DFT results

1. FeCuP [P4/nmm]: SevenNet-l3i5 (machine-learned potential) unit cell volume 73.70 Å³, number of formula units Z 2
2. Y2FeIr4B4 [Fmmm]: DFT (r2SCAN) cell volume V (Z = 4) 578.6 Å³
3. GaSF [P3m1]: r2SCAN+D3(BJ) conventional cell volume 57.39 Å³, number of atoms in the cell 3
4. WRuB [Pnma]: DFT (r2SCAN) unit cell volume 140.2 Å³, number of formula units Z 4
5. Bi [Im3̄m]: DFT-PBEsol volume of the conventional unit cell (2 atoms) 59.79 Å³
6. TaPtSn [F4̄3m]: DFT (r2SCAN) cell volume V (12 atoms) 245.3 Å³
7. Fe₂MnPdNi₄ [Pmmm]: DFT-PBEsol (remark: not the ground state) cell volume V (8 atoms) 92.18 Å³
8. Hg₅ZnS₃Se₃ [P3m1]: PBEsol+D3 cell volume V 299.2 Å³, number of formula units Z 1
9. C15 ThIr₂: SevenNet-0 (machine-learned potential) unit-cell volume (24 atoms) 459.2 Å³, volume per atom 19.13 Å³
10. GdTaO4 [P2/c]: DFT (r2SCAN) unit-cell volume (Z = 2) 151.5 Å³, volume per atom 12.63 Å³
11. NiAl₂ [C2/m]: DFT (r2SCAN) conventional cell volume (12 atoms) 159.0 Å³
12. TiTaCu₂ [P2/m]: BLYP unit-cell volume (Z = 1) 62.18 Å³
13. Pt₂RhAl [P4/mmm]: PET-OMat-S (machine-learned potential) unit cell volume (Z = 1) 58.61 Å³
14. CrRu₃ [Pm3̄m]: BEEF-vdW conventional cell volume (4 atoms) 53.92 Å³
15. Sr₂AlVO₆ [Fm3̄m]: DFT (r2SCAN) cell volume 437.2 Å³, number of formula units Z 4
16. AgAlTe₂ [I4̄2d]: optB86b-vdW cell volume 490.6 Å³, number of formula units Z 4
17. SnPtSSe₃ [Pm]: rVV10 cell volume (6 atoms) 140.6 Å³
18. Y₅InGe₂ [I4/mcm]: DFT (r2SCAN) volume of the conventional unit cell (32 atoms) 853.4 Å³
19. α-quartz SiO₂ [P3₁21]: DFT-PBE unit cell volume 120.7 Å³, number of atoms in the cell 9
20. CaLaZn [I4mm]: DFT (r2SCAN) unit cell volume (Z = 2) 184.0 Å³, volume per atom 30.67 Å³
21. SnHfSiGeO₇ [P1]: r2SCAN+D3(BJ)-ATM unit-cell volume 143.0 Å³, number of formula units Z 1, volume per atom 13.00 Å³
22. MgHe₂TiF₆ [Fm3̄m]: DFT (LDA) unit cell volume 439.2 Å³, number of formula units Z 4, volume per atom 10.98 Å³
23. ZrPtPb [F-43m]: DFT (r2SCAN) unit cell volume (12 atoms) 270.1 Å³
24. ZrRuGa [P6̄2m]: DFT-PBE unit-cell volume (9 atoms) 153.5 Å³, volume per atom 17.05 Å³
25. MgMo₉Zn₇Al₁₈Ge [P1]: OFR2 cell volume (36 atoms) 526.0 Å³, volume per atom 14.61 Å³
26. InAlSe₃ [C2/m]: MACE-MPA-0 (machine-learned potential) conventional cell volume 504.8 Å³, number of formula units Z 4, volume per atom 25.24 Å³
27. MgSn2Se3 [P-3m1]: DFT (r2SCAN) unit cell volume 151.5 Å³, number of atoms in the cell 6
28. L12 TiZn₃: optB88-vdW unit cell volume (Z = 1) 59.33 Å³
29. ZnTe: DFT-PBEsol unit-cell volume 223.0 Å³, number of atoms in the cell 8, volume per atom 27.88 Å³
30. Ti₂Al₇ [Fmmm]: DFT-PBEsol conventional cell volume 570.6 Å³, number of atoms in the cell 36, volume per atom 15.85 Å³
31. CdBi2S4 [R-3m]: PET-MAD-S 1.6+D3(BJ) (machine-learned potential) unit-cell volume (hexagonal axes, Z = 3) 506.6 Å³
32. NF₃ [P2₁3]: r2SCAN+rVV10 unit cell volume (Z = 4) 217.0 Å³